hybrid DFT (HSE06) run on Ti3Al4C6 (R-3m, #166) finished: calculated band gap = 0.0 eV
N12-SX run on Mg3YZn3 (P63/m, #176), (0001) face, 6.8 Å film finished: calculated band gap = 0.0 eV
DD-RSH-CAM run on BaTm2O4 (Pnma, #62) (remark: 4f levels left out) finished: calculated band gap = 6.1 eV
hybrid DFT (HSE06) run on Sr2BiSbS5 (Cmc21, #36) finished: calculated band gap = 0.7 eV
hybrid DFT (HSE06) run on K2NaP (P63/mmc, #194) finished: calculated band gap = 1.0 eV
hybrid DFT (HSE06) run on C20H10ClFN2O (P-1) finished: calculated band gap = 2.1 eV
DFT (r2SCAN) run on face-centered cubic actinium finished: calculated band gap = 0.0 eV
DFT (r2SCAN) run on Ti2TcAl (Cmcm) finished: calculated band gap = 0.0 eV
MVS run on SnGeSi6 (Pmm2), at 1 GPa finished: calculated band gap = 0.6 eV
DFT (r2SCAN) run on B2O2S (P1) finished: calculated band gap = 4.5 eV
hybrid DFT (HSE06) run on nickel(II) metavanadate (Amm2, #38) finished: calculated band gap = 3.2 eV
AM05 run on zinc-blende cadmium(II) selenide (F-43m, #216), +0.8% biaxial strain in the (110) plane finished: calculated band gap = 0.5 eV [expt.: unstrained CdSe (sphalerite, F-43m): band gap = 1.7 eV (300 K, direct)]